Computed values

half-Heusler PdTiSb / r2SCAN (remark: the magnetic order is undecided) / magnetic moment: 0.00 μB per formula unit